Simulation summary

r²SCAN+U predicts that MgVO3 (space group Pnma) has a surface V_O formation energy of 3.91 eV.

r²SCAN+U with 1 eV on Fe predicts that NaNd2FeO6 (space group P2_1/c) (element: O, u: Fe 1) has a surface V_O formation energy of 0.43 eV.